Computed values

[r2SCAN] orthorhombic Fe5Ga3 (Cmmm, #65): volume = 12.7 A^3/atom